Simulation summary

Formula & Symmetry & Theory & Result \\
\hline
tetragonal NaInTe$_{2}$ & I4/mcm & r2SCAN+rVV10 & slope of E$_{g}$ versus pressure -51.7 meV/GPa; calculated band gap volume deformation potential 1.25 eV; calculated logarithmic volume derivative of the minimum direct bandgap 0.76 eV; bulk modulus −V(∂P/∂V) 24.2 GPa \\
monoclinic MnFe$_{3}$Te$_{4}$ & Cm & r²SCAN & slope of E$_{g}$ versus pressure -69.3 meV/GPa; calculated band gap volume deformation potential 1.86 eV; calculated logarithmic volume derivative of the minimum direct bandgap 1.90 eV; d(log moment)/d(log volume) 0.26; bulk modulus −V(∂P/∂V) 26.8 GPa \\
orthorhombic BaSr$_{2}$SnSe$_{4}$ & Imma & r2SCAN+rVV10 & slope of E$_{g}$ versus pressure -1.9 meV/GPa; calculated band gap volume deformation potential 0.09 eV; calculated logarithmic volume derivative of the minimum direct bandgap 0.09 eV; bulk modulus −V(∂P/∂V) 46.7 GPa \\
triclinic C$_{9}$H$_{9}$NO$_{2}$ & P-1 & r2SCAN+rVV10 & slope of E$_{g}$ versus pressure -45.4 meV/GPa; calculated band gap volume deformation potential 0.52 eV; calculated logarithmic volume derivative of the minimum direct bandgap 1.64 eV; bulk modulus −V(∂P/∂V) 11.6 GPa \\
tetragonal LaScO$_{2}$S & P4mm & r²SCAN & slope of E$_{g}$ versus pressure 15.3 meV/GPa; calculated band gap volume deformation potential -1.47 eV; bulk modulus −V(∂P/∂V) 96.0 GPa \\
CuSnF6 & P-1 & r²SCAN & slope of E$_{g}$ versus pressure -15.7 meV/GPa; calculated band gap volume deformation potential 0.36 eV; calculated logarithmic volume derivative of the minimum direct bandgap 0.37 eV; d(log moment)/d(log volume) -0.06; bulk modulus −V(∂P/∂V) 23.1 GPa \\
monoclinic TiSnF$_{6}$ & C2/c & r²SCAN & slope of E$_{g}$ versus pressure 5.8 meV/GPa; calculated band gap volume deformation potential -0.09 eV; calculated logarithmic volume derivative of the minimum direct bandgap -0.27 eV; bulk modulus −V(∂P/∂V) 14.9 GPa \\
orthorhombic YMgTiS$_{4}$ & Imma & r²SCAN & slope of E$_{g}$ versus pressure -37.0 meV/GPa; calculated band gap volume deformation potential 2.65 eV; calculated logarithmic volume derivative of the minimum direct bandgap 1.64 eV; d(log moment)/d(log volume) 0.55; bulk modulus −V(∂P/∂V) 71.5 GPa \\
monoclinic CaYAgSe$_{3}$ & P2$_{1}$/m & r2SCAN+rVV10 & slope of E$_{g}$ versus pressure -39.0 meV/GPa; calculated band gap volume deformation potential 2.02 eV; calculated logarithmic volume derivative of the minimum direct bandgap 1.66 eV; bulk modulus −V(∂P/∂V) 51.9 GPa \\
monoclinic YFeGe$_{2}$O$_{7}$ & C2/m & r2SCAN+U & slope of E$_{g}$ versus pressure -3.3 meV/GPa; calculated band gap volume deformation potential 0.35 eV; calculated logarithmic volume derivative of the minimum direct bandgap 0.14 eV; d(log moment)/d(log volume) 0.04; bulk modulus −V(∂P/∂V) 106 GPa \\
orthorhombic ordered Rb$_{0.5}$Li$_{0.5}$BH$_{4}$ & Cmc2$_{1}$ & r²SCAN & slope of E$_{g}$ versus pressure -35.1 meV/GPa; calculated band gap volume deformation potential 0.56 eV; bulk modulus −V(∂P/∂V) 16.1 GPa \\
monoclinic ZnIn$_{2}$Te$_{2}$Se$_{2}$ & C2 & r2SCAN+rVV10 & slope of E$_{g}$ versus pressure 24.0 meV/GPa; calculated band gap volume deformation potential -0.82 eV; calculated logarithmic volume derivative of the minimum direct bandgap -0.82 eV; bulk modulus −V(∂P/∂V) 34.1 GPa \\
Cd4Te3S & Pmm2 & r2SCAN+rVV10 & slope of E$_{g}$ versus pressure 46.6 meV/GPa; calculated band gap volume deformation potential -2.17 eV; calculated logarithmic volume derivative of the minimum direct bandgap -2.17 eV; bulk modulus −V(∂P/∂V) 46.4 GPa \\
rhombohedral trinickel tellurate (Ni$_{3}$TeO$_{6}$) & R3 & r2SCAN+U & slope of E$_{g}$ versus pressure 21.0 meV/GPa; calculated band gap volume deformation potential -3.81 eV; calculated logarithmic volume derivative of the minimum direct bandgap -4.01 eV; d(log moment)/d(log volume) 0.05; bulk modulus −V(∂P/∂V) 182 GPa \\
orthorhombic C$_{4}$H$_{10}$AuO$_{2}$PSe$_{2}$ & Iba2 & r2SCAN+rVV10 & slope of E$_{g}$ versus pressure -213 meV/GPa; calculated band gap volume deformation potential 2.69 eV; calculated logarithmic volume derivative of the minimum direct bandgap 2.69 eV; bulk modulus −V(∂P/∂V) 12.6 GPa \\
monoclinic La$_{2}$NiGeO$_{6}$ & P2$_{1}$/c & r2SCAN+U & slope of E$_{g}$ versus pressure 6.7 meV/GPa; calculated band gap volume deformation potential -1.12 eV; calculated logarithmic volume derivative of the minimum direct bandgap -1.10 eV; d(log moment)/d(log volume) 0.03; bulk modulus −V(∂P/∂V) 167 GPa \\